{"compound": "Pd2Zn", "space_group": "Pnma, #62", "method": "r2SCAN", "vibrational entropy (50 K) [J/(mol K)]": 11.7, "vibrational entropy (100 K) [J/(mol K)]": 38.7, "vibrational entropy (200 K) [J/(mol K)]": 81.3, "vibrational entropy (298 K) [J/(mol K)]": 109.2, "vibrational entropy (600 K) [J/(mol K)]": 160.2, "vibrational entropy (1000 K) [J/(mol K)]": 198.3}
{"compound": "D022 Pd3V", "space_group": "I4/mmm, #139", "method": "r2SCAN", "vibrational entropy (50 K) [J/(mol K)]": 14.0, "vibrational entropy (100 K) [J/(mol K)]": 47.6, "vibrational entropy (200 K) [J/(mol K)]": 102.8, "vibrational entropy (298 K) [J/(mol K)]": 139.6, "vibrational entropy (600 K) [J/(mol K)]": 207.6, "vibrational entropy (1000 K) [J/(mol K)]": 258.4}
{"compound": "CdMg30O32Zn", "space_group": "P4/mmm, #123", "method": "r2SCAN", "vibrational entropy (50 K) [J/(mol K)]": 13, "vibrational entropy (100 K) [J/(mol K)]": 102, "vibrational entropy (200 K) [J/(mol K)]": 499, "vibrational entropy (298 K) [J/(mol K)]": 915, "vibrational entropy (600 K) [J/(mol K)]": 1862, "vibrational entropy (1000 K) [J/(mol K)]": 2643}
{"compound": "CaGe4O12Y2", "space_group": "Cmme, #67", "method": "r2SCAN", "vibrational entropy (50 K) [J/(mol K)]": 21, "vibrational entropy (100 K) [J/(mol K)]": 87, "vibrational entropy (200 K) [J/(mol K)]": 236, "vibrational entropy (298 K) [J/(mol K)]": 361, "vibrational entropy (600 K) [J/(mol K)]": 638, "vibrational entropy (1000 K) [J/(mol K)]": 866}
{"compound": "F6IrRu", "space_group": "R-3, #148", "method": "r2SCAN", "vibrational entropy (50 K) [J/(mol K)]": 12.8, "vibrational entropy (100 K) [J/(mol K)]": 44.8, "vibrational entropy (200 K) [J/(mol K)]": 113.6, "vibrational entropy (298 K) [J/(mol K)]": 172.0, "vibrational entropy (600 K) [J/(mol K)]": 295.2, "vibrational entropy (1000 K) [J/(mol K)]": 393.6}
{"compound": "CuO6Ta2", "space_group": "P-1, #2", "method": "r2SCAN", "vibrational entropy (50 K) [J/(mol K)]": 13.5, "vibrational entropy (100 K) [J/(mol K)]": 46.8, "vibrational entropy (200 K) [J/(mol K)]": 117.9, "vibrational entropy (298 K) [J/(mol K)]": 178.2, "vibrational entropy (600 K) [J/(mol K)]": 309.6, "vibrational entropy (1000 K) [J/(mol K)]": 418.5}
{"compound": "Br4InK", "space_group": "Pnna, #52", "method": "r2SCAN+rVV10", "vibrational entropy (50 K) [J/(mol K)]": 73.2, "vibrational entropy (100 K) [J/(mol K)]": 146.4, "vibrational entropy (200 K) [J/(mol K)]": 238.2, "vibrational entropy (298 K) [J/(mol K)]": 295.8, "vibrational entropy (600 K) [J/(mol K)]": 398.4, "vibrational entropy (1000 K) [J/(mol K)]": 474.6}
{"compound": "Al2GeS", "space_group": "I-42d, #122", "method": "r2SCAN", "vibrational entropy (50 K) [J/(mol K)]": 8.0, "vibrational entropy (100 K) [J/(mol K)]": 28.8, "vibrational entropy (200 K) [J/(mol K)]": 70.4, "vibrational entropy (298 K) [J/(mol K)]": 103.2, "vibrational entropy (600 K) [J/(mol K)]": 168.0, "vibrational entropy (1000 K) [J/(mol K)]": 218.0}
{"compound": "La3CuGeSe7", "space_group": "P63", "method": "r2SCAN+rVV10", "vibrational entropy (50 K) [J/(mol K)]": 62, "vibrational entropy (100 K) [J/(mol K)]": 179, "vibrational entropy (200 K) [J/(mol K)]": 350, "vibrational entropy (298 K) [J/(mol K)]": 463, "vibrational entropy (600 K) [J/(mol K)]": 667, "vibrational entropy (1000 K) [J/(mol K)]": 820}
{"compound": "ordered Mg0.5Cd0.5Te0.75Se0.25", "space_group": "C2, #5", "method": "r2SCAN+rVV10", "vibrational entropy (50 K) [J/(mol K)]": 16.2, "vibrational entropy (100 K) [J/(mol K)]": 36.0, "vibrational entropy (200 K) [J/(mol K)]": 64.4, "vibrational entropy (298 K) [J/(mol K)]": 82.8, "vibrational entropy (600 K) [J/(mol K)]": 116.8, "vibrational entropy (1000 K) [J/(mol K)]": 142.2}
{"compound": "YPd3S4", "space_group": "Pm-3n", "method": "r2SCAN", "vibrational entropy (50 K) [J/(mol K)]": 29.6, "vibrational entropy (100 K) [J/(mol K)]": 88.0, "vibrational entropy (200 K) [J/(mol K)]": 184.8, "vibrational entropy (298 K) [J/(mol K)]": 254.4, "vibrational entropy (600 K) [J/(mol K)]": 387.2, "vibrational entropy (1000 K) [J/(mol K)]": 488.0}
{"compound": "B2K2O6Zr", "space_group": "R-3m, #166", "method": "r2SCAN", "vibrational entropy (50 K) [J/(mol K)]": 14, "vibrational entropy (100 K) [J/(mol K)]": 56, "vibrational entropy (200 K) [J/(mol K)]": 141, "vibrational entropy (298 K) [J/(mol K)]": 209, "vibrational entropy (600 K) [J/(mol K)]": 359, "vibrational entropy (1000 K) [J/(mol K)]": 486}
{"compound": "Mn2PtS6", "space_group": "C2/m, #12", "method": "r2SCAN+rVV10", "vibrational entropy (50 K) [J/(mol K)]": 15.3, "vibrational entropy (100 K) [J/(mol K)]": 55.8, "vibrational entropy (200 K) [J/(mol K)]": 148.5, "vibrational entropy (298 K) [J/(mol K)]": 222.3, "vibrational entropy (600 K) [J/(mol K)]": 368.1, "vibrational entropy (1000 K) [J/(mol K)]": 480.6}
{"compound": "AuS", "space_group": "C2/m, #12", "method": "r2SCAN+rVV10", "vibrational entropy (50 K) [J/(mol K)]": 13.8, "vibrational entropy (100 K) [J/(mol K)]": 29.4, "vibrational entropy (200 K) [J/(mol K)]": 53.4, "vibrational entropy (298 K) [J/(mol K)]": 70.6, "vibrational entropy (600 K) [J/(mol K)]": 103.8, "vibrational entropy (1000 K) [J/(mol K)]": 128.8}
{"compound": "Ga2Mn3O8", "space_group": "C2/m, #12", "method": "r2SCAN+U", "vibrational entropy (50 K) [J/(mol K)]": 9, "vibrational entropy (100 K) [J/(mol K)]": 43, "vibrational entropy (200 K) [J/(mol K)]": 130, "vibrational entropy (298 K) [J/(mol K)]": 212, "vibrational entropy (600 K) [J/(mol K)]": 402, "vibrational entropy (1000 K) [J/(mol K)]": 558}
{"compound": "In2Te5(I) (In2Te5)", "space_group": "Cc, #9", "method": "r2SCAN+rVV10", "vibrational entropy (50 K) [J/(mol K)]": 75.6, "vibrational entropy (100 K) [J/(mol K)]": 161.0, "vibrational entropy (200 K) [J/(mol K)]": 269.5, "vibrational entropy (298 K) [J/(mol K)]": 336.7, "vibrational entropy (600 K) [J/(mol K)]": 457.1, "vibrational entropy (1000 K) [J/(mol K)]": 546.0}
{"compound": "BaBiLaO6Sr", "space_group": "Pc, #7", "method": "r2SCAN", "vibrational entropy (50 K) [J/(mol K)]": 28, "vibrational entropy (100 K) [J/(mol K)]": 84, "vibrational entropy (200 K) [J/(mol K)]": 187, "vibrational entropy (298 K) [J/(mol K)]": 266, "vibrational entropy (600 K) [J/(mol K)]": 425, "vibrational entropy (1000 K) [J/(mol K)]": 549}
{"compound": "Y2SnSe4", "space_group": "C2/m", "method": "r2SCAN+rVV10", "vibrational entropy (50 K) [J/(mol K)]": 44.1, "vibrational entropy (100 K) [J/(mol K)]": 117.6, "vibrational entropy (200 K) [J/(mol K)]": 221.9, "vibrational entropy (298 K) [J/(mol K)]": 288.4, "vibrational entropy (600 K) [J/(mol K)]": 408.1, "vibrational entropy (1000 K) [J/(mol K)]": 497.0}
{"compound": "PdNF", "space_group": "P-1", "method": "r2SCAN+rVV10", "vibrational entropy (50 K) [J/(mol K)]": 8.7, "vibrational entropy (100 K) [J/(mol K)]": 24.3, "vibrational entropy (200 K) [J/(mol K)]": 53.4, "vibrational entropy (298 K) [J/(mol K)]": 75.9, "vibrational entropy (600 K) [J/(mol K)]": 121.2, "vibrational entropy (1000 K) [J/(mol K)]": 157.2}
{"compound": "Cr2O7Zn2", "space_group": "C2/c, #15", "method": "r2SCAN+U", "vibrational entropy (50 K) [J/(mol K)]": 22, "vibrational entropy (100 K) [J/(mol K)]": 68, "vibrational entropy (200 K) [J/(mol K)]": 161, "vibrational entropy (298 K) [J/(mol K)]": 238, "vibrational entropy (600 K) [J/(mol K)]": 400, "vibrational entropy (1000 K) [J/(mol K)]": 534}
{"compound": "AsPO5", "space_group": "P212121", "method": "r2SCAN", "vibrational entropy (50 K) [J/(mol K)]": 2.8, "vibrational entropy (100 K) [J/(mol K)]": 15.4, "vibrational entropy (200 K) [J/(mol K)]": 51.8, "vibrational entropy (298 K) [J/(mol K)]": 88.2, "vibrational entropy (600 K) [J/(mol K)]": 179.2, "vibrational entropy (1000 K) [J/(mol K)]": 259.7}
{"compound": "kukharenkoite-(La) (Ba2C3FLaO9)", "method": "r2SCAN", "vibrational entropy (50 K) [J/(mol K)]": 30, "vibrational entropy (100 K) [J/(mol K)]": 107, "vibrational entropy (200 K) [J/(mol K)]": 242, "vibrational entropy (298 K) [J/(mol K)]": 341, "vibrational entropy (600 K) [J/(mol K)]": 552, "vibrational entropy (1000 K) [J/(mol K)]": 734}
{"compound": "Mg2VO3", "space_group": "Immm", "method": "r2SCAN+U", "vibrational entropy (50 K) [J/(mol K)]": 1.2, "vibrational entropy (100 K) [J/(mol K)]": 10.2, "vibrational entropy (200 K) [J/(mol K)]": 48.0, "vibrational entropy (298 K) [J/(mol K)]": 87.6, "vibrational entropy (600 K) [J/(mol K)]": 177.0, "vibrational entropy (1000 K) [J/(mol K)]": 250.2}
{"compound": "β-B2CaH8", "space_group": "P42/m, #84", "method": "r2SCAN", "vibrational entropy (50 K) [J/(mol K)]": 9, "vibrational entropy (100 K) [J/(mol K)]": 32, "vibrational entropy (200 K) [J/(mol K)]": 80, "vibrational entropy (298 K) [J/(mol K)]": 122, "vibrational entropy (600 K) [J/(mol K)]": 220, "vibrational entropy (1000 K) [J/(mol K)]": 318}